Computed values

Q: What does HSE06 give for Ru_Ti in titanium-oxygen glass (33.3 at.% Ti and 66.7 at.% O) (mean value for the sites sampled) (remark: this method missed its lab check; a learned potential made the glass)?
A: The vertical (Franck–Condon) +1 → +2 transition level above the VBM is 0.25 eV, the unrelaxed charge transition level, energy below E_CBM, +1 → +2 in the +1 geometry is 3.99 eV, the vertical (Franck–Condon) +1 → 0 transition level above the VBM is 2.93 eV and the unrelaxed charge transition level, energy below E_CBM, +1 → 0 in the +1 geometry is 1.31 eV.